We ran r2SCAN+SOC on neutral $\mathrm{B_{i}}$ in orthorhombic IrPdGe$_{2}$ [Pmn2$_{1}$] (32-atom supercell) and found that its N(E) within ~0.4 eV of E$_{F}$ is 0.286 states/eV per atom.

When NbRu2Fe [Fm-3m] is calculated with DFT-PBEsol, the N(E) within ~0.4 eV of E$_{F}$ is 0.747 states/eV per atom, the degree of spin polarisation around E$_{F}$ is -24.32 % and the largest atomic spin magnetic moment is 3.201 μ_B.

When cubic Co$_{3}$CuO [Pm$\bar{3}$m] is calculated with PBEsol+SOC, the N(E) within ~0.4 eV of E$_{F}$ is 1.072 states/eV per atom, the largest atomic spin magnetic moment is 1.268 μ_B and the magnitude of the largest atomic orbital magnetic moment is 0.106 μ_B.

When triclinic Ti$_{3}$Te [P1] is calculated with r2SCAN+SOC, the N(E) within ~0.4 eV of E$_{F}$ is 0.814 states/eV per atom.